Simulation summary

At the r2SCAN and r2SCAN+rVV10 level, PtO2 (P63mc) shows a total (electronic + ionic) dielectric constant of 9.9.

According to hybrid DFT (HSE06), a vacancy on the oxygen sublattice (V_O) in monoclinic K3NaTh2O6 (C2/c, monoclinic) (on the 8f position with (x, y, z) = (0.15, 0.27, 0.65)) (remark: further charges may be stable) has a (2+/1+) CTL above the VBM of 2.45 eV, a (2+/1+) CTL below the CBM of 2.82 eV, a (1+/0) CTL above the VBM of 4.01 eV and a (1+/0) CTL below the CBM of 1.25 eV.

According to DFT (r2SCAN), trigonal Ti4CSb2N (P-3m1, trigonal) has a total DOS at the Fermi energy calculated with SOC of 0.49 per eV per atom.

At the DFT (r2SCAN) level, MnSn2 (I4/mcm) shows a mass density of 7.68 g/cm^3, a ΔE vs. competing phases of 49 meV per atom, a cohesive energy of 3.23 eV atom⁻¹ and a density of states at the Fermi level of 0.36 per eV per atom.

According to DD-RSH-CAM, a vacancy on the fluorine sublattice (V_F) in monoclinic Ba2Ti4O9F2 (C2/m, monoclinic) (remark: further charges may be stable) has a (1+/0) CTL above the VBM of 4.93 eV.

At the PET-MAD-S 1.6 (machine-learned potential) level, monoclinic Ge5C (P21, monoclinic) (under uniaxial strain of +4.5% in the [010] direction, other dimensions fixed) (remark: without LO-TO splitting) shows a highest optical phonon frequency at Γ of 536 1/cm.

According to r2SCAN with HSE06 band edges, the bismuth self-interstitial (Bi_i) in orthorhombic Bi2O2(SeO4) (Ccce, orthorhombic) (reservoirs: phases into which the host would decompose) has a defect formation energy at the valence band maximum (q = +3) of -0.96 eV, a defect formation energy at the valence band maximum (q = +2) of 1.68 eV and a defect formation energy at the valence band maximum (q = +1) of 4.07 eV.

According to r2SCAN+U, γ-CoV2O6 (P-1) has a C24 of -0.7 GPa, a C25 of 1.6 GPa, a C26 of -18.3 GPa, a C34 of 4.8 GPa, a C35 of -13.6 GPa and a C36 of -27.9 GPa.

At the DFT-LDA level, orthorhombic Ir2Co5NiGe4 (Fmm2, orthorhombic) (remark: doubtful: it includes the strain energy of another functional's geometry) shows a heat of formation of -0.13 eV atom⁻¹.

According to Boltzmann equation in r2SCAN, rhombohedral BeAlAsTe (R3m, rhombohedral) (temperature: 450) has an average lattice thermal conductivity at 450 K from the Boltzmann transport equation with r2SCAN of 34.31 W/m·K, a κ_lat along the lowest-conductivity axis (T = 450 K, BTE, r²SCAN) of 28.66 W/m·K, an anisotropy factor κ_lat(max)/κ_lat(min) at T = 450 K from the BTE with the r2SCAN meta-GGA of 1.30, a mean fractional phonon linewidth at T = 450 K from r²SCAN Boltzmann transport calculations of 0.59 % and a fractional contribution of intermode tunnelling to κph at T = 450 K from the phonon Boltzmann equation in r2SCAN of 0.21 %.

At the r2SCAN+U level, rhombohedral MgTi2VO6 (R3, rhombohedral) shows an abs(CQ) for V of 1.46 MHz and a highest ν_NQR(V) of 0.312 MHz.

At the hybrid DFT (HSE06) level, a (101)-oriented surface of tetragonal RhCu2Al3 (P4/mmm, tetragonal) (11.4 Å slab) (remark: doubtful: it includes the strain energy of another functional's geometry) shows a surface energy γ of 1.57 J/m^2.

According to DFT (r2SCAN), orthorhombic ScMnGe (Pnma, orthorhombic) has a magnetic moment per atom of 0.00 μB/atom.

According to r2SCAN+rVV10, monoclinic Fr6I5Cl (C2/m, monoclinic) has an energy above the hull (EAH) of 64 meV per atom, a mass density of 4.89 g/cm^3 and a DFT+SOC formation energy of -1.759 eV atom⁻¹.

At the r2SCAN+SOC level, Cu2ZnSnTe3Se (Cm) (remark: The undoped crystal's own electrons and holes change the coefficient by 10 μV/K or more up to 10²⁰ per cm³ at 300 K, up to 10²⁰ at 600 K and up to 10²⁰ at 900 K, and the second set's often at heavier doping and lower temperature too. Those values, of which some even have their sign reversed, hang on the overlap, and on giving electrons and holes the same relaxation time. r2SCAN can close a real gap. HSE06 gives these bands a gap of 0.27 eV) shows a smallest principal value of intrinsic σ/τ at room temperature of 3.7 ×10¹⁸ per Ω m s, a smallest principal value of intrinsic σ/τ at 600 K of 5.2 ×10¹⁸ per Ω m s and a smallest principal value of intrinsic σ/τ at 900 K of 7.4 ×10¹⁸ per Ω m s.

At the r2SCAN+SOC level, monoclinic cobalt diphosphide (P21/c, monoclinic) (remark: The undoped crystal's own electrons and holes change the coefficient by 10 μV/K or more up to 10¹⁹ per cm³ at 600 K and up to 10²⁰ at 900 K, and the second set's often at heavier doping and lower temperature too. Those values hang on the gap, and on giving electrons and holes the same relaxation time. r2SCAN usually makes a gap too narrow. HSE06 gives these bands a gap of 0.77 eV) shows a Seebeck coefficient along the most conductive principal axis at room temperature without doping of 287 μV/K, a Seebeck coefficient along the most conductive principal axis at 600 K without doping of 49 μV/K, a Seebeck coefficient along the most conductive principal axis at 900 K without doping of -48 μV/K, an intrinsic S at room temperature along the principal axis with the second-largest σ of -71 μV/K, an intrinsic S at T = 600 K along the principal axis with the second-largest σ of 96 μV/K and an intrinsic S at T = 900 K along the principal axis with the second-largest σ of 128 μV/K.